Computed values

K2PmErTe4 (P2/m) | r²SCAN+rVV10 | electron effective mass m* 0.51 m_e
BiZnO2F (P4mm) | r2SCAN meta-GGA | electron effective mass m* 0.40 m_e
BiHgOS (C2) | DFT (PBEsol) | electron effective mass m* 0.28 m_e
Na2UO3 (C2/m) | r²SCAN+U | electron effective mass m* 6.00 m_e
pyrochlore Ta₂Ca₂O₇, uniaxial strain ε = +1.6% along [111] | r2SCAN meta-GGA | electron effective mass m* 0.71 m_e
Ag₂CsCl₃ (Immm) | r²SCAN+rVV10 | electron effective mass m* 0.38 m_e
Y₂CoS₂O₁₄Te₂ (P1̄) | r²SCAN+U | electron effective mass m* 45.00 m_e
AlIn₅Cl₈ (F4̄3m) | r²SCAN+rVV10 | electron effective mass m* 1.50 m_e
HgPb₃STe₃ (Pm) | r²SCAN-L | electron effective mass m* 0.49 m_e
Sr6MgW4O18 (P1) | r²SCAN+U | electron effective mass m* 23.00 m_e
Sn₂P₂S₆ (Pc) | r2SCAN meta-GGA | electron effective mass m* 0.77 m_e
ScIn3C3 (P63/mmc) | r²SCAN+rVV10 | electron effective mass m* 0.11 m_e